Simulation summary

Lu(BF4)F2 (Pbca); DFT-r2SCAN; unit-cell volume (Z = 8): 853.8 Å³; volume per atom: 13.34 Å³
Cu1 O8 P2 Pb2 (C2/m, monoclinic); r2SCAN+U; unit-cell volume: 383.0 Å³; number of formula units Z: 2; volume per atom: 14.73 Å³
CrNi2Al3 (P4/mmm); DFT-r2SCAN (remark: not the ground state); unit-cell volume: 74.96 Å³; number of atoms in the cell: 6; volume per atom: 12.49 Å³
tetragonal copper cadmium germanium selenide; DFT-HSE06; unit-cell volume: 374.1 Å³; number of formula units Z: 2
TaGaAs (C2); PET-OMat-S (machine-learned potential); unit-cell volume (18 atoms): 298.0 Å³
Cd3 Ga2 Pt3 (Pmm2, orthorhombic); SevenNet-l3i5 (machine-learned potential); unit-cell volume (8 atoms): 150.8 Å³; volume per atom: 18.85 Å³
Hf1 Nb1 (Fd-3m, cubic); BEEF-vdW; unit-cell volume: 321.0 Å³; number of formula units Z: 8
Cd5S4Te (I-4m2); DFT-HSE06; unit-cell volume (20 atoms): 545.3 Å³; volume per atom: 27.26 Å³
VW (Cmmm); DFT-PBEsol; unit-cell volume: 57.45 Å³; number of atoms in the cell: 4
Ge1 O5 Sn1 Sr1 (P-1, triclinic); r2SCAN+rVV10; unit-cell volume (Z = 2): 213.1 Å³
Ge2 Si2 Ta1 Ti1 (C2, monoclinic); PET-OMat-S (machine-learned potential); unit-cell volume (Z = 2): 184.5 Å³
Hf1 Se6 Sn1 Zr1 (P3m1, trigonal); DFT (LDA); unit-cell volume (Z = 1): 217.5 Å³; volume per atom: 24.17 Å³